{"formula": "monoclinic Sr2CuGe", "sg": "No. 11", "xc": "r²SCAN", "E_above_hull [meV per atom]": 95, "cohesive energy per atom [eV per atom]": 3.23, "DOS at E_F [per eV per atom]": 0.42, "unrenormalized Sommerfeld coefficient γ_0 [mJ/(mol K²)]": 3.96, "crystal density [g/cm3]": 4.43}
{"formula": "rhombohedral BaNi4As2", "sg": "No. 166", "xc": "r²SCAN", "E_above_hull [meV per atom]": 58, "cohesive energy per atom [eV per atom]": 4.26, "DOS at E_F [per eV per atom]": 0.55, "unrenormalized Sommerfeld coefficient γ_0 [mJ/(mol K²)]": 9.10, "crystal density [g/cm3]": 7.54}